Simulation summary

When Ni2Cu2Ge (space group P-3m1) is calculated with r2SCAN, the cell volume (5 atoms) is 63.86 Å³.